DFT results

Q: What does DFT-HSE06 give for CsRbK2OI2 (I4mm)?
A: The unit cell volume (14 atoms) is 554.6 Å³ and the volume per atom is 39.61 Å³.